Calculated properties

Within r2SCAN, Na$_2$B$_2$S$_5$ (Pnma, no. 62) is found to have a rms displacement along one axis at 0 K (Na) of 0.087 Å, a rms displacement along one axis at 0 K (B) of 0.068 Å and a rms displacement along one axis at 0 K (S) of 0.065 Å.
Within r2SCAN+U, CoFeGe2O6 (C2/c) is found to have a rms displacement along one axis at 0 K (Co) of 0.042 Å, a rms displacement along one axis at 0 K (Fe) of 0.041 Å, a rms displacement along one axis at 0 K (Ge) of 0.035 Å and a rms displacement along one axis at 0 K (O) of 0.055 Å.